Simulation summary

wurtzite carborundum (at 3 GPa) was studied in PBE, where its frequency of the lowest Γ-point optical mode (negative values denote imaginary frequencies) equals 256.8 cm⁻¹.